Calculated properties

Within r2SCAN, Eu₂LiSi₃ in No. 12 is found to have a B_0 of 55 GPa.

MgPb₂SeTe₂ in No. 139 was studied in PET-OMat-S (machine-learned potential), where its B_0 equals 33 GPa.

IrLu₃O₇ in No. 11 was studied in r2SCAN, where its B_0 equals 168 GPa.

Within r2SCAN, AgBa₆Zn₅ in No. 65 is found to have a B_0 of 23 GPa.

Within r2SCAN, D022 Al₃Hf in No. 139 is found to have a B_0 of 114 GPa.

Within PET-OMat-S (machine-learned potential), C₄MoSi₂W in No. 156 is found to have a B_0 of 214 GPa.

ZnC₄H₄Se₃S in No. 1 was studied in PBEsol, where its B_0 equals 16 GPa.

Within r2SCAN, ZrCr2Al4 in I4/mmm is found to have a B_0 of 106 GPa.

Within PBE0, Mg2ZnCdHf2O8 in Imm2 is found to have a B_0 of 147 GPa.

Within r2SCAN, Hf₂N₄RbTa in No. 186 is found to have a B_0 of 170 GPa.

Within MACE-MPA-0 (machine-learned potential), AlMnNbNi in No. 216 is found to have a B_0 of 148 GPa.

Within r2SCAN+rVV10, InO₆TeTl in No. 150 is found to have a B_0 of 152 GPa.

F₃Pt in No. 148 was studied in r2SCAN, where its B_0 equals 43 GPa.

Within r2SCAN+D4, BMoTe₃ in No. 164 is found to have a B_0 of 37 GPa.

Within PBEsol, GaI₄NaRb₂ in No. 10 is found to have a B_0 of 15 GPa.

AsLiO₆W in No. 102 was studied in r2SCAN, where its B_0 equals 172 GPa.

Within r2SCAN, Sr2ZnPN in P21/m is found to have a B_0 of 60 GPa.

BiIn₂Sb in No. 122 was studied in r2SCAN+rVV10, where its B_0 equals 42 GPa.

CoGaMnV in No. 215 was studied in r2SCAN, where its B_0 equals 98 GPa.

BaPdInSn in R3m was studied in r2SCAN, where its B_0 equals 50 GPa.

HScSe in No. 187 was studied in r2SCAN, where its B_0 equals 99 GPa.

Within r2SCAN, CeRh6Ge4 in P-6m2 is found to have a B_0 of 189 GPa.

Within r2SCAN, beta-AsLiO₆U is found to have a B_0 of 49 GPa.

Within r2SCAN, S₃Y₄ in No. 12 is found to have a B_0 of 82 GPa.